Calculated properties

At the r2SCAN+rVV10 level, Ba2RhIr (space group R3m) shows a plasma frequency of 2.67 eV, a Fermi velocity vF (rms) of 3.57 ×10⁵ m/s, a ρ·λ of 28.0 ×10⁻¹⁶ Ω m², a minimum plasma frequency of 1.43 eV, a highest plasma frequency ωp in any direction of 3.11 eV and a resistivity–mean free path product along the best axis of 20.0 ×10⁻¹⁶ Ω m².